Computed values

1. wurtzite-stannite Cu2MgSiSe4, Al_{Mg}: HSE transition level above valence band (+1/0) 1.92 eV, transition level below conduction band (+1/0) 0.26 eV, transition level above valence band (0/-1) 2.12 eV, transition level below conduction band (0/-1) 0.06 eV